Calculated properties

- FePO4 (C2221, No. 20): r2SCAN+U electron effective mass for density of states calculations 22 m_e, electron effective density of states (Nc) at 300 K 2.6e+21 per cm³, energy offset of the next same-spin conduction band 0.01 eV, hole effective mass m_h* 3.1 m_e, m_h* (DOS) 4.3 m_e, effective density of states in the valence band at 300 K 2.2e+20 per cm³
- Ca2Ir4ZnSi3 (P-4m2): PET-OMAD-S (machine-learned potential) bulk modulus B 155 GPa
- kesterite AgCuZnSnSe4: Boltzmann equation in the hybrid HSE06 off-diagonal share of the lattice thermal conductivity at 300 K in an HSE06 BTE calculation 4.13 %, max-to-min anisotropy ratio of the phonon thermal conductivity at 300 K from HSE06 BTE calculations 1.03, smallest principal value of the HSE06 BTE lattice thermal conductivity tensor at 300 K 2.39 W/m·K, average fractional linewidth Γ/ω at T = 300 K from the HSE06 phonon BTE 4.33 %, directionally averaged HSE06 κ_L at 300 K 2.44 W/m·K
- NaAsSe2 (R-3m, No. 166): PET-OMat-S (machine-learned potential) elastic constant C44 21.48 GPa, Poisson's ratio (Voigt–Reuss–Hill average) 0.252, speed of sound (longitudinal, polycrystalline) 3.979 km s⁻¹, isotropic aggregate V_S 2.292 km s⁻¹, elastic Debye temperature θ_D 263.8 K
- Ir7Zn5B3 (Pmma): time-dependent r2SCAN position of the main maximum of −Im(1/ε) in TD-DFT 27.3 eV
- CsNiF3 (R-3m): r2SCAN+U and HSE06 frequency ω of the strongest infrared-active mode 387 cm⁻¹, highest infrared intensity among the vibrational modes 267 km/mol, sum of IR intensities 915 km/mol, frequency of the highest polar LO mode 460 cm⁻¹
- YPaC2 (R-3m), (10-14) surface: r²SCAN ΔE_ads of undissociated N2 at the r²SCAN level -0.33 eV
- SrNb4O6(001)/CoSi2(110) interface: r2SCAN+rVV10 work of separation 1.49 J m-2, shortest nearest-neighbour distance across the interface 3.02 Å, contact potential across the interface -2.98 eV
- Li2CdTiO4 (Pmn21, No. 31), temperature: 300, grain: 20: Boltzmann equation in r2SCAN r2SCAN BTE lattice thermal conductivity at 300 K, averaged over x, y and z 5.90 W/m·K, lowest principal lattice thermal conductivity at 300 K from the phonon Boltzmann equation with r2SCAN force constants 3.60 W/m·K, ratio of maximum to minimum directional lattice thermal conductivity at 300 K from the Boltzmann transport equation with the r2SCAN functional 2.33, mean relative phonon linewidth at 300 K (BTE, r2SCAN) 2.06 %, off-diagonal share of the lattice thermal conductivity at 300 K from r2SCAN Boltzmann transport 4.66 %, direction-averaged κ_L (r2SCAN, 300 K, 20 nm grains) 2.37 W/m·K
- Mg2P2Se6 (R-3, No. 148), S-for-Se substitution, optimal growth conditions for forming the defect: r2SCAN+rVV10 with HSE06 band edges (remark: further charges may be stable) defect formation energy at mid-gap 0.03 eV
- Zr4PdPt (P4/mcc): r²SCAN interband part of Im ε(ω) at a photon energy of 0.5 eV 128, interband part of Im ε(ω) at a photon energy of 0.75 eV 76, interband part of Im ε(ω) at a photon energy of 1 eV 53, interband part of Im ε(ω) at a photon energy of 1.25 eV 40, interband part of Im ε(ω) at a photon energy of 1.5 eV 31, interband part of Im ε(ω) at a photon energy of 2 eV 21
- Hf10MnSb5 (I422, No. 97), (1 0 0) face: r²SCAN work function 4.12 eV